Calculated properties

r²SCAN predicts that BaAgRu2O8 (C2/m) has a field gradient Vzz (Ru) of 1.45 ×10²¹ V/m², a field gradient's asymmetry (Ru) of 0.98, a quadrupole coupling size (Ru) of 16.2 MHz and a highest NQR line (Ru) of 4.30 MHz.
r2SCAN+rVV10 gives KAgCeBr6 (P-31c) a field gradient Vzz (K) of -0.171 ×10²¹ V/m², a field gradient's asymmetry (K) of 0.00, a quadrupole coupling size (K) of 0.249 MHz, a highest NQR line (K) of 0.124 MHz, a field gradient Vzz (Ag) of 0.49 ×10²¹ V/m² and a field gradient's asymmetry (Ag) of 0.00.
r²SCAN gives RbBe2InF8 (C2/m) a field gradient Vzz (Rb) of -3.92 ×10²¹ V/m², a field gradient's asymmetry (Rb) of 0.32, a quadrupole coupling size (Rb) of 12.6 MHz, a highest NQR line (Rb) of 6.43 MHz, a field gradient Vzz (Be) of -0.44 ×10²¹ V/m² and a field gradient's asymmetry (Be) of 0.12.
r²SCAN predicts that SrLa2P2N6 (P-1) has a field gradient Vzz (Sr) of -6.02 ×10²¹ V/m², a field gradient's asymmetry (Sr) of 0.84, a quadrupole coupling size (Sr) of 44.4 MHz, a highest NQR line (Sr) of 6.96 MHz, a field gradient Vzz (La) of -8.41 ×10²¹ V/m² and a field gradient's asymmetry (La) of 0.96.
r²SCAN gives BaScZn2 (P4/mmm) a field gradient Vzz (Ba) of -17.4 ×10²¹ V/m², a field gradient's asymmetry (Ba) of 0.00, a quadrupole coupling size (Ba) of 99.3 MHz, a highest NQR line (Ba) of 49.7 MHz, a field gradient Vzz (Sc) of 3.56 ×10²¹ V/m² and a field gradient's asymmetry (Sc) of 0.00.
r²SCAN gives Sr2Pd5Ga3 (Ibam) a field gradient Vzz (Sr) of -2.05 ×10²¹ V/m², a field gradient's asymmetry (Sr) of 0.41, a quadrupole coupling size (Sr) of 15.1 MHz and a highest NQR line (Sr) of 2.48 MHz.
r²SCAN predicts that Fe4Ir3Pd (Pmmm) has a field gradient Vzz (Pd) of 3.89 ×10²¹ V/m², a field gradient's asymmetry (Pd) of 0.21, a quadrupole coupling size (Pd) of 62.0 MHz and a highest NQR line (Pd) of 18.4 MHz.
r²SCAN gives SrLa4Al5 (P4/mmm) a field gradient Vzz (Sr) of -1.42 ×10²¹ V/m², a field gradient's asymmetry (Sr) of 0.00, a quadrupole coupling size (Sr) of 10.5 MHz and a highest NQR line (Sr) of 1.75 MHz.
r²SCAN gives Sc2Se2S (Immm) a field gradient Vzz (Sc) of 1.58 ×10²¹ V/m², a field gradient's asymmetry (Sc) of 0.09, a quadrupole coupling size (Sc) of 8.42 MHz, a highest NQR line (Sc) of 1.80 MHz, a field gradient Vzz (Se) of 3.28 ×10²¹ V/m² and a field gradient's asymmetry (Se) of 0.39.
r²SCAN predicts that Ti2Ni3Ir3 (Pmmm) has a field gradient Vzz (Ti) of 1.46 ×10²¹ V/m², a field gradient's asymmetry (Ti) of 0.79, a quadrupole coupling size (Ti) of 8.74 MHz and a highest NQR line (Ti) of 1.75 MHz.
r²SCAN predicts that VFeB4 (P6/mmm) has a field gradient Vzz (V) of 1.60 ×10²¹ V/m², a field gradient's asymmetry (V) of 0.48, a quadrupole coupling size (V) of 2.02 MHz, a highest NQR line (V) of 0.422 MHz, a field gradient Vzz (Fe) of 5.98 ×10²¹ V/m² and a field gradient's asymmetry (Fe) of 0.67.
r²SCAN gives K3Nb3O6(BO3)2 (P-62m) a field gradient Vzz (K) of 1.79 ×10²¹ V/m², a field gradient's asymmetry (K) of 0.54, a quadrupole coupling size (K) of 2.60 MHz, a highest NQR line (K) of 1.36 MHz, a field gradient Vzz (Nb) of -5.22 ×10²¹ V/m² and a field gradient's asymmetry (Nb) of 0.14.
r²SCAN gives Ba2Zn3Si (Fmmm) a field gradient Vzz (Si) of -0.53 ×10²¹ V/m² and a field gradient's asymmetry (Si) of 0.86.
r2SCAN+rVV10 gives Rb2Ag2SrBr6 (C2/m) a field gradient Vzz (Rb) of -0.90 ×10²¹ V/m², a field gradient's asymmetry (Rb) of 0.45, a quadrupole coupling size (Rb) of 2.91 MHz, a highest NQR line (Rb) of 1.51 MHz, a field gradient Vzz (Ag) of 12.1 ×10²¹ V/m² and a field gradient's asymmetry (Ag) of 0.56.
r2SCAN+rVV10 gives Ca(N2H4)2(BH4)2 (C2/m) a field gradient Vzz (Ca) of 1.66 ×10²¹ V/m², a field gradient's asymmetry (Ca) of 0.83, a quadrupole coupling size (Ca) of 1.64 MHz, a highest NQR line (Ca) of 0.324 MHz, a field gradient Vzz (B) of -0.30 ×10²¹ V/m² and a field gradient's asymmetry (B) of 0.95.
r²SCAN gives AuSi (C2/m) a field gradient Vzz (Si) of -1.69 ×10²¹ V/m² and a field gradient's asymmetry (Si) of 0.02.
r2SCAN+rVV10 predicts that LaAgSe2 (Cc) has a field gradient Vzz (Ag) of 8.69 ×10²¹ V/m², a field gradient's asymmetry (Ag) of 0.62, a field gradient Vzz (La) of -1.42 ×10²¹ V/m², a field gradient's asymmetry (La) of 0.95, a quadrupole coupling size (La) of 7.08 MHz and a highest NQR line (La) of 1.37 MHz.
r2SCAN+U gives Cu5Mn2O2(PO4)4 (C2) a field gradient Vzz (Mn) of -4.08 ×10²¹ V/m², a field gradient's asymmetry (Mn) of 0.51, a quadrupole coupling size (Mn) of 32.5 MHz and a highest NQR line (Mn) of 9.32 MHz.
r²SCAN gives Gd2CuZnAs2O2 (P-4m2) a field gradient Vzz (Gd) of 12.6 ×10²¹ V/m², a field gradient's asymmetry (Gd) of 0.03, a quadrupole coupling size (Gd) of 385 MHz, a highest NQR line (Gd) of 193 MHz, a field gradient Vzz (Cu) of 1.21 ×10²¹ V/m² and a field gradient's asymmetry (Cu) of 0.00.
r²SCAN gives ScIr6Ga5 (Cmmm) a field gradient Vzz (Sc) of 0.09 ×10²¹ V/m², a field gradient's asymmetry (Sc) of 0.87, a quadrupole coupling size (Sc) of 0.495 MHz and a highest NQR line (Sc) of 0.097 MHz.
r²SCAN gives Hf3Ni4Si2 (P-62m) a field gradient Vzz (Hf) of 5.42 ×10²¹ V/m², a field gradient's asymmetry (Hf) of 0.44, a quadrupole coupling size (Hf) of 442 MHz, a highest NQR line (Hf) of 92.7 MHz, a field gradient Vzz (Si) of -1.54 ×10²¹ V/m² and a field gradient's asymmetry (Si) of 0.00.
r2SCAN+rVV10 predicts that BeTe (beryllium telluride) (P-3m1) has a field gradient Vzz (Be) of 0.057 ×10²¹ V/m², a field gradient's asymmetry (Be) of 0.00, a quadrupole coupling size (Be) of 0.073 MHz, a highest NQR line (Be) of 0.036 MHz, a field gradient Vzz (Te) of 2.81 ×10²¹ V/m² and a field gradient's asymmetry (Te) of 0.00.
r²SCAN predicts that CaCr2P2 (I4/mmm) has a field gradient Vzz (Ca) of -1.14 ×10²¹ V/m², a field gradient's asymmetry (Ca) of 0.00, a quadrupole coupling size (Ca) of 1.13 MHz, a highest NQR line (Ca) of 0.241 MHz, a field gradient Vzz (Cr) of 3.23 ×10²¹ V/m² and a field gradient's asymmetry (Cr) of 0.00.
r²SCAN predicts that Na2LiMnAs2 (Ibam) has a field gradient Vzz (Na) of -0.31 ×10²¹ V/m², a field gradient's asymmetry (Na) of 0.09, a quadrupole coupling size (Na) of 0.776 MHz, a highest NQR line (Na) of 0.389 MHz, a field gradient Vzz (Li) of 0.05 ×10²¹ V/m² and a field gradient's asymmetry (Li) of 0.68.